DFT-r2SCAN gives CuLi2SiS4 (Pmn21) a unit-cell volume of 304.8 Å³ and a number of atoms in the cell of 16.